DFT results

[r2SCAN] MgHg2Zn2Te5 (R3m), R3m order with 21% unlike pairs: total energy with respect to the R3m configuration with 43% unlike-atom pairs = 0.170 meV per atom